Simulation summary

crystal  symmetry  method  In quadrupolar coupling magnitude [MHz]  frequency of the uppermost In NQR line [MHz]
SrAu9In2  R-3m  DFT-r2SCAN  16.5  2.74